Sc5RhCu4 [P4/mmm] by PET-OMAD-S (machine-learned potential) => unit cell volume (10 atoms) 164.4 Å³
spinel Dy2MgS4 by r2SCAN meta-GGA => unit cell volume 1378 Å³, number of formula units Z 8, volume per atom 24.60 Å³
hexagonal Ti3Sn by DFT-LDA => unit cell volume (8 atoms) 134.8 Å³
Na2CuAs [P63/mmc] by r2SCAN meta-GGA => unit cell volume 156.9 Å³, number of formula units Z 2, volume per atom 19.61 Å³
Ca3La2Ni7 [P-3m1] by r2SCAN+rVV10 => unit cell volume (Z = 1) 206.8 Å³
Sr2YO3F [P4/nmm] by HSE06 hybrid DFT => unit cell volume 239.4 Å³, number of atoms in the cell 14
wurtzite InSb by DFT-LDA => unit cell volume 133.0 Å³, number of formula units Z 2
Ba2SrY3Ag3Ga3 [Imm2] by SevenNet-0 (machine-learned potential) => unit cell volume (Z = 2) 677.7 Å³